{"compound": "MoO2Cl", "space_group": "#8", "method": "r²SCAN+rVV10", "remark": "the magnetic order is undecided", "highest magnetic moment on any atom [Bohr magnetons]": 0.10, "net magnetization [T]": 0.05, "magnitude of the spin polarization at the Fermi level [%]": 19}
{"compound": "TaN-terminated ε-TaN-type TaN (0001) with a TiN (001) overlayer", "method": "r²SCAN+rVV10", "work of separation [J/m2]": 2.09, "metal–substrate work of adhesion Wa (not exceeding 2σ_metal) [J/m2]": 2.09, "equilibrium contact angle [deg]": 79.9, "interfacial separation [Å]": 2.09}
{"compound": "sodium thioarsenite (Na3AsS3)", "space_group": "#198", "system": "Se atom occupying an As lattice site", "method": "r²SCAN with HSE06 band edges", "remark": "further charges may be stable", "300 K emission peak width (FWHM) for capture of a CBM electron by the 0 charge state [eV]": 0.52}
{"compound": "AuScY", "space_group": "#189", "method": "DFT (r2SCAN)", "ε1 at 633 nm": -3.3, "Im(ε) at 633 nm": 14}